Formula, Symmetry, Method, Real part of the dielectric constant at a wavelength of 633 nm, Absorptive part ε_2 of the complex permittivity for 633 nm light
Sc2N, #166, r2SCAN meta-GGA, 0.68, 6.4
V2W, #164, r2SCAN meta-GGA, 2.2, 25
Sc2CuZn3, #25, r2SCAN meta-GGA, -9.1, 12
CoBiSb, Pmn21, r2SCAN meta-GGA, 15, 30
Hf5Ru6Sb, #71, r2SCAN meta-GGA, 10, 21
TaV6W5, #71, r2SCAN meta-GGA, 3.2, 24
Sr3Pd4Si2, C2/m, r2SCAN meta-GGA, -1.8, 10
CaPd5P, P4/mmm, r2SCAN meta-GGA, 1.4, 23
BaGe, #141, r2SCAN meta-GGA, 8.1, 13
ZrRuPtIn, F-43m, r2SCAN meta-GGA, 8.6, 23
Mg5Rh2Pd, Pbam, r2SCAN meta-GGA, -0.94, 16
HfCoAs2, P4/nmm, r2SCAN meta-GGA, -3.9, 21
SrPd3AgAu, P-6m2, r2SCAN meta-GGA, -3.7, 19
LaMg2Ga2, P4/mmm, r2SCAN meta-GGA, -8.7, 14
La3Pd4In2, #12, r2SCAN meta-GGA, -4.3, 14
La2Al2Ge2C, #12, r2SCAN meta-GGA, 15, 17